DFT results

orthorhombic In₂PdZr in Cmcm, #63 / r²SCAN / interband contribution to ε_2 at 0.5 eV 26 / interband contribution to ε_2 at 0.75 eV 24 / interband contribution to ε_2 at 1 eV 32 / interband contribution to ε_2 at 1.25 eV 33 / interband contribution to ε_2 at 1.5 eV 25 / interband contribution to ε_2 at 2 eV 20
triclinic ordered InTe₀.₅S₂.₅ in P1, #1 / r²SCAN / NLO coefficient d_powder 16.8 pm/V / largest nonlinear optical coefficient d with fundamental and second harmonic polarised in the same direction 34.0 pm/V / nonlinear optical Miller delta δ_M 0.115 pm/V